DFT results

Formula & Space group & Method & Remark & Result & lab value \\
\hline
Te2O5 (ditellurium pentoxide) & P21 & r²SCAN & - & ε∞ 4.27; ionic dielectric constant ε_ion 9.70; optical refractive index 2.07; birefringence 0.278; reflectance in the transparent region below the gap 0.121; high-frequency polarizability α∞ 12.4 Å³ per formula unit & - \\
O16Sr2Zr7 & R-3 & r²SCAN & - & ε∞ 4.48; ionic dielectric constant ε_ion 15.9; optical refractive index 2.12; birefringence 0.038; reflectance in the transparent region below the gap 0.128; high-frequency polarizability α∞ 40.9 Å³ per formula unit & - \\
BaS4Sb2 & P21/c & r2SCAN and r2SCAN+rVV10 & - & ε∞ 7.69; ionic dielectric constant ε_ion 22.0; optical refractive index 2.77; birefringence 0.405; reflectance in the transparent region below the gap 0.221; high-frequency polarizability α∞ 30.6 Å³ per formula unit & - \\
MnO8Se2Sr & R-3 & r2SCAN+U and HSE06 & - & ε∞ 3.03; ionic dielectric constant ε_ion 9.00; optical refractive index 1.74; birefringence 0.037; reflectance in the transparent region below the gap 0.073; high-frequency polarizability α∞ 15.3 Å³ per formula unit & - \\
Zn2SiO4 & I-42d & HSE & - & ε∞ 3.05; optical refractive index 1.75; birefringence 0.020; reflectance in the transparent region below the gap 0.074; high-frequency polarizability α∞ 7.67 Å³ per formula unit & Zn2SiO4 (rhombohedral, R-3): size of the birefringence 0.02; Zn2SiO4 (willemite): refractive index 1.691 (natural mineral) \\
BiInS5Sr2 & Cmc21 & r2SCAN and r2SCAN+rVV10 & - & ε∞ 6.50; ionic dielectric constant ε_ion 17.7; optical refractive index 2.55; birefringence 0.193; reflectance in the transparent region below the gap 0.191; high-frequency polarizability α∞ 34.7 Å³ per formula unit & - \\
MoO6Sn2 & P42/mnm & r2SCAN+U and HSE06 & has imaginary modes & ε∞ 4.68; optical refractive index 2.16; birefringence 0.134; reflectance in the transparent region below the gap 0.135; high-frequency polarizability α∞ 14.1 Å³ per formula unit; max. polar LO freq. 761 cm^-1 & - \\
S3SbY & P21/m & HSE & - & ε∞ 8.65; optical refractive index 2.94; birefringence 0.360; reflectance in the transparent region below the gap 0.243; high-frequency polarizability α∞ 19.7 Å³ per formula unit & - \\
La2O5Sr2 & Cmce & r²SCAN & - & ε∞ 4.23; ionic dielectric constant ε_ion 25.9; optical refractive index 2.06; birefringence 0.074; reflectance in the transparent region below the gap 0.119; high-frequency polarizability α∞ 17.8 Å³ per formula unit & - \\
BaCoO8P2 & R-3 & r2SCAN+U and HSE06 & - & ε∞ 4.24; ionic dielectric constant ε_ion 7.45; optical refractive index 2.06; birefringence 0.174; reflectance in the transparent region below the gap 0.120; high-frequency polarizability α∞ 18.0 Å³ per formula unit & - \\
GaO24P6Sb3 & R3 & HSE & - & ε∞ 2.70; optical refractive index 1.64; birefringence 0.006; reflectance in the transparent region below the gap 0.059; high-frequency polarizability α∞ 38.0 Å³ per formula unit & - \\
low-temperature lithium arsenate & - & r²SCAN & - & ε∞ 2.66; ionic dielectric constant ε_ion 2.86; optical refractive index 1.63; birefringence 0.021; reflectance in the transparent region below the gap 0.058; high-frequency polarizability α∞ 7.06 Å³ per formula unit & - \\
F5O2Y3 & Pnma & r²SCAN & - & ε∞ 2.91; ionic dielectric constant ε_ion 9.72; optical refractive index 1.71; birefringence 0.051; reflectance in the transparent region below the gap 0.068; high-frequency polarizability α∞ 12.1 Å³ per formula unit & - \\
BiAsN & C2/m & r2SCAN shifted to the HSE06 gap + SOC & The value of refractive_index_at_long_wavelengths lies beyond what a crystal can have, so it's doubtful; The value of electronic_permittivity lies beyond what a crystal can have, so it's doubtful & ε∞ 140; birefringence Δn at long wavelengths 11.441; birefringence value (Δn) at λ = 589 nm 2.041; E_onset (direct absorption, α = 1/μm) 0.40 eV; theoretical onset energy in excess of the band gap Eg 0.15 eV & - \\
BaCoO7P2 & P-1 & HSE & - & ε∞ 2.82; optical refractive index 1.68; birefringence 0.046; reflectance in the transparent region below the gap 0.064; high-frequency polarizability α∞ 13.0 Å³ per formula unit & - \\
WO3 (tungsten trioxide) & P212121 & r²SCAN & - & ε∞ 5.35; ionic dielectric constant ε_ion 29.4; optical refractive index 2.31; birefringence 0.300; reflectance in the transparent region below the gap 0.157; high-frequency polarizability α∞ 7.51 Å³ per formula unit & WO3 (P21/c): electronic permittivity 5 (300 K), refractive index 2.5 (single crystal, 298 K, mean of principal indices, modified Chaulnes method), size of the birefringence 0.42 (single crystal, 298 K, maximum birefringence, modified Chaulnes method) \\
Mg2O7S2 & P-1 & r²SCAN & - & ε∞ 2.45; ionic dielectric constant ε_ion 3.11; optical refractive index 1.57; birefringence 0.083; reflectance in the transparent region below the gap 0.049; high-frequency polarizability α∞ 11.0 Å³ per formula unit & - \\
CoO6Sr2Ta & Fm-3m & HSE & - & ε∞ 4.86; optical refractive index 2.20; birefringence 0.000; reflectance in the transparent region below the gap 0.141; high-frequency polarizability α∞ 15.8 Å³ per formula unit & - \\
Sr6Ta2O11 & P1 & HSE & - & ε∞ 3.46; optical refractive index 1.86; birefringence 0.021; reflectance in the transparent region below the gap 0.091; high-frequency polarizability α∞ 31.6 Å³ per formula unit & - \\
PrS6Tm3 & P21/m & r²SCAN & - & ε∞ 6.34; ionic dielectric constant ε_ion 8.97; optical refractive index 2.52; birefringence 0.037; reflectance in the transparent region below the gap 0.186; high-frequency polarizability α∞ 35.2 Å³ per formula unit & - \\
F13Hf2Na5 & C2/m & HSE & - & ε∞ 1.96; optical refractive index 1.40; birefringence 0.008; reflectance in the transparent region below the gap 0.028; high-frequency polarizability α∞ 15.2 Å³ per formula unit & - \\
edgarbaileyite (Hg6O7Si2) & - & r²SCAN & - & ε∞ 5.27; ionic dielectric constant ε_ion 5.96; optical refractive index 2.30; birefringence 0.474; reflectance in the transparent region below the gap 0.155; high-frequency polarizability α∞ 35.9 Å³ per formula unit & refractive index 2.58 (at 589 nm, greatest principal value) \\
Ca2LiN3Si & P21/c & r²SCAN & - & ε∞ 4.75; ionic dielectric constant ε_ion 10.4; optical refractive index 2.18; birefringence 0.031; reflectance in the transparent region below the gap 0.138; high-frequency polarizability α∞ 11.7 Å³ per formula unit & - \\
Ca4Se5Sr & C2/m & HSE & - & ε∞ 4.90; optical refractive index 2.21; birefringence 0.004; reflectance in the transparent region below the gap 0.143; high-frequency polarizability α∞ 36.0 Å³ per formula unit & - \\
C2CsCu & P42/mmc & HSE & - & ε∞ 3.06; optical refractive index 1.75; birefringence 0.215; reflectance in the transparent region below the gap 0.074; high-frequency polarizability α∞ 10.9 Å³ per formula unit & - \\
zircon-type praseodymium chromate(V) & - & r2SCAN+U and HSE06 & has imaginary modes & ε∞ 3.91; optical refractive index 1.98; birefringence 0.186; reflectance in the transparent region below the gap 0.108; high-frequency polarizability α∞ 10.3 Å³ per formula unit; max. polar LO freq. 963 cm^-1 & - \\
AgAlHg2S4 & I-42m & HSE & - & ε∞ 6.22; optical refractive index 2.49; birefringence 0.040; reflectance in the transparent region below the gap 0.183; high-frequency polarizability α∞ 28.5 Å³ per formula unit & - \\
Ag2MnO6Te & R3 & r2SCAN+U and HSE06 & - & ε∞ 5.10; ionic dielectric constant ε_ion 6.70; optical refractive index 2.26; birefringence 0.170; reflectance in the transparent region below the gap 0.149; high-frequency polarizability α∞ 17.6 Å³ per formula unit & - \\
MgP4Zn & P41 & HSEsol & - & ε∞ 7.62; min ω_opt(Γ) 53 cm^-1; ω_max(Γ) with LO–TO splitting 494 cm^-1 & - \\
RuSi & F-43m & HSE06+D3 & - & ε∞ 39.05; min ω_opt(Γ) 436 cm^-1; ω_max(Γ) with LO–TO splitting 474 cm^-1 & - \\
FLiN8Si4Sr4 & P4nc & HSE & - & ε∞ 4.05; optical refractive index 2.01; birefringence 0.016; reflectance in the transparent region below the gap 0.113; high-frequency polarizability α∞ 28.7 Å³ per formula unit & - \\
Cl9Cs3Mo2 & P63/mmc & r2SCAN+U+rVV10 and HSE06 & - & ε∞ 3.05; ionic dielectric constant ε_ion 2.23; optical refractive index 1.75; birefringence 0.083; reflectance in the transparent region below the gap 0.074; high-frequency polarizability α∞ 39.6 Å³ per formula unit & - \\